Simulation summary

When Fe2GeO5 [P-1] is calculated with r²SCAN+U shifted to the HSE06 gap, the n(589 nm, E nearly ⊥ ac) is 2.11, the refractive index at 589 nm at 34° to the c axis is 2.14 and the n (λ = 589 nm, E at 34° to a) is 2.21.
We ran r²SCAN shifted to the HSE06 gap + spin-orbit coupling on BaCaHgSb2 [Cmc21] and found that its refractive index for 589 nm light polarised parallel to the a-axis is 4.55, its refractive index n<sub>b</sub> at 589 nm is 4.55 and its real part of the refractive index for E ∥ c at 589 nm is 4.86.
We ran r²SCAN+rVV10 shifted to the HSE06 gap on ZrSc<sub>2</sub>Cs<sub>2</sub>Se<sub>6</sub> [C2/m] and found that its index of refraction at 589 nm for light polarized perpendicular to the ab-plane is 2.50, its refractive index n<sub>b</sub> at 589 nm is 2.94 and its refractive index for 589 nm light polarised parallel to the a-axis is 2.94.
We ran r²SCAN+U shifted to the HSE06 gap on MnLaSrSbO<sub>6</sub> [Pc] and found that its index of refraction at 589 nm almost perpendicular to the ab-plane is 2.03, its refractive index n<sub>b</sub> at 589 nm is 2.05 and its n (λ = 589 nm, E at 8° to a) is 2.05.
We ran r²SCAN shifted to the HSE06 gap on ν-europium(III) borate and found that its n (λ = 589 nm, E at 46° to a) is 1.88, its refractive index at 589 nm at 24° to the c axis is 2.16 and its refractive index at 589 nm in a direction 15° from the b axis is 2.19.
When InMnCl<sub>3</sub> [C2/m] is calculated with r²SCAN+U+rVV10 shifted to the HSE06 gap, the index of refraction at 589 nm for light polarized perpendicular to the ab-plane is 2.00, the refractive index for 589 nm light polarised parallel to the a-axis is 2.02 and the refractive index n<sub>b</sub> at 589 nm is 2.14.
When C<sub>3</sub>H<sub>4</sub>KN<sub>7</sub>O [P2<sub>1</sub>] is calculated with r²SCAN+rVV10 shifted to the HSE06 gap, the n (λ = 589 nm, E at 21° to a) is 1.51, the refractive index n<sub>b</sub> at 589 nm is 1.78 and the refractive index at 589 nm at 25° to the c axis is 1.92.
We ran r²SCAN shifted to the HSE06 gap on LuO(OH) [P21/m] and found that its index of refraction at 589 nm for light polarized perpendicular to the ab-plane is 1.86, its refractive index for 589 nm light polarised parallel to the a-axis is 1.91 and its refractive index n<sub>b</sub> at 589 nm is 1.91.
When In<sub>3</sub>CdNa<sub>3</sub>Cl<sub>8</sub> [R-3m] is calculated with r²SCAN+rVV10 shifted to the HSE06 gap, the real part of the refractive index at 589 nm with the electric field perpendicular to c is 1.99 and the real part of the refractive index for E ∥ c at 589 nm is 2.00.
We ran r²SCAN shifted to the HSE06 gap + spin-orbit coupling on BiAlSe3 [Ama2] and found that its refractive index for 589 nm light polarised parallel to the a-axis is 4.02, its refractive index n<sub>b</sub> at 589 nm is 3.80 and its real part of the refractive index for E ∥ c at 589 nm is 3.84.
When Pb<sub>3</sub>Li<sub>4</sub>O<sub>8</sub> [R-3m] is calculated with r²SCAN shifted to the HSE06 gap, the real part of the refractive index at 589 nm with the electric field perpendicular to c is 2.15 and the real part of the refractive index for E ∥ c at 589 nm is 2.03.
When KCu2NbSe4 [Ama2] is calculated with r²SCAN+rVV10 shifted to the HSE06 gap, the refractive index for 589 nm light polarised parallel to the a-axis is 2.84, the refractive index n<sub>b</sub> at 589 nm is 2.84 and the real part of the refractive index for E ∥ c at 589 nm is 2.96.